Simulation summary

r2SCAN gives KNaAl2Si2 (P4mm) an energy above hull of 13 meV/atom, a cohesive energy of 3.21 eV/atom, a states at Fermi level of 0.16 per eV per atom, an unenhanced Sommerfeld coefficient of 2.22 mJ/(mol K²) and a density of 2.04 g/cm³.

r2SCAN+rVV10 gives orthorhombic Cs4TlBi3 (Pmm2) an energy above hull of 40 meV/atom, a cohesive energy of 2.10 eV/atom, a states at Fermi level of 0.22 per eV per atom, an unenhanced Sommerfeld coefficient of 4.08 mJ/(mol K²), a density of 5.65 g/cm³ and a formation energy with spin-orbit coupling of -0.490 eV/atom.

r2SCAN+rVV10 predicts that monoclinic PdF5 (C2/c) has a vibrational entropy (50 K) of 15.0 J/(mol K), a vibrational entropy (100 K) of 43.8 J/(mol K), a vibrational entropy (200 K) of 98.4 J/(mol K), a vibrational entropy (298 K) of 141.6 J/(mol K), a vibrational entropy (600 K) of 234.0 J/(mol K) and a vibrational entropy (1000 K) of 307.2 J/(mol K).

r2SCAN+U gives triclinic TlCu2SnF8 (P-1) an energy above hull of 79 meV/atom, a states at Fermi level of 0.37 per eV per atom, an unenhanced Sommerfeld coefficient of 10.4 mJ/(mol K²), a density of 5.22 g/cm³ and a formation energy with spin-orbit coupling of -2.107 eV/atom.